According to r²SCAN, Ca3GaGe3 (Imm2) has an elastic stiffness constant C11 of 125 GPa, an elastic stiffness constant C12 of 25.3 GPa, an elastic stiffness constant C13 of 27.1 GPa, an elastic stiffness constant C22 of 93.6 GPa, an elastic stiffness constant C23 of 19.6 GPa and an elastic stiffness constant C33 of 119 GPa.
At the r²SCAN level, Ca2Nb2O7 (P21) (at 600 K) shows a median free path ℓ of the phonons that carry heat of 8.6 nm, a v_median of heat-carrying phonons of 3.2 km s⁻¹ and a thermal-conductivity-weighted median phonon lifetime of 2.2 ps.
At the HSE06+D3 level, orthorhombic silicon(IV) sulfide (#72) shows a magnetic moment of 0.00 μ_B/atom.
At the HSE06 (on a learned potential's structures, which DFT didn't relax again where its forces were small, with any size correction from that potential's own relaxations, and in HSE06's lattice) level, CaGeN (#129) shows a copper interstitial migration energy along the most favorable pathway (HSE06) of 1.413 eV.